Computed values

At the r2SCAN meta-GGA level, MoCu2B4 (Immm, No. 71) shows a cell volume (Z = 2) of 124.5 Å³.

According to r2SCAN meta-GGA, Hf15SnO10N14 (P1) has a cell volume of 516.8 Å³ and a number of formula units Z of 1.

At the DFT (PBEsol) level, ThCu2P2 (P-3m1) shows a cell volume (5 atoms) of 87.42 Å³.

At the DFT (PBEsol) level, K5PtAgO2 (P4/mmm, No. 123) shows a cell volume of 257.1 Å³ and a number of atoms in the cell of 9.

At the r2SCAN meta-GGA level, Pt4Si (P4/nmm, No. 129) shows a cell volume of 153.8 Å³, a number of atoms in the cell of 10 and a volume per atom of 15.38 Å³.

According to r2SCAN meta-GGA, MnCoGa (I4mm, No. 107) has a cell volume of 76.80 Å³, a number of atoms in the cell of 6 and a volume per atom of 12.80 Å³.

At the r2SCAN meta-GGA level, Ba2TaN3 (C2/c) shows a cell volume of 973.0 Å³, a number of formula units Z of 8 and a volume per atom of 20.27 Å³.

According to DFT (PBEsol), Mg2Zn (Fm-3m, No. 225) has a cell volume of 261.1 Å³ and a number of formula units Z of 4.

At the DFT (PBEsol) level, half-Heusler YNiBi (F-43m) shows a cell volume (12 atoms) of 260.9 Å³ and a volume per atom of 21.74 Å³.

According to DFT (PBEsol), NaLi2Se3S6 (Imm2) has a cell volume of 493.3 Å³ and a number of atoms in the cell of 24.

At the r2SCAN+SOC level, Mg3Ir2PtIn3 (P-62m, No. 189) shows a cell volume (Z = 1) of 159.0 Å³ and a volume per atom of 17.67 Å³.

According to r2SCAN+rVV10, Rb2Cu3AlS4 (Ibam, No. 72) has a cell volume (40 atoms) of 806.4 Å³ and a volume per atom of 20.16 Å³.

According to DFT-LDA, Ga4AlAs3Sb2 (R3m, No. 160) has a cell volume (hexagonal axes) of 733.1 Å³ and a number of atoms in the cell of 30.

According to r2SCAN meta-GGA, In3AlP3Sb (R3m) has a cell volume (hexagonal axes) of 637.1 Å³, a number of formula units Z of 3 and a volume per atom of 26.55 Å³.

At the DFT-LDA level, Y2PdGa (Amm2, No. 38) shows a cell volume (Z = 2) of 172.7 Å³.

At the DFT (PBEsol) level, cadmium (I4/mmm, No. 139) shows a cell volume (2 atoms) of 42.80 Å³.